Within r²SCAN, K2Dy(CO3)(PO4) (P21/m) (remark: 4f levels left out) is found to have an E_above_hull of 56 meV per atom and a ρ of 3.30 g/cc.
K4NaMg3F12 (Im-3m) was studied in HSE06, where its computed energy gap for one spin direction equals 9.71 eV.